Calculated properties

r²SCAN predicts that Sr3TiNb4O15 [No. 7] has an energy spacing of the two uppermost valence bands of 0.00 eV.

r²SCAN gives MoPt2 [No. 71] a real part ε_1 of the complex permittivity for 633 nm light of 11 and a dielectric loss factor ε″ at 633 nm wavelength of 38.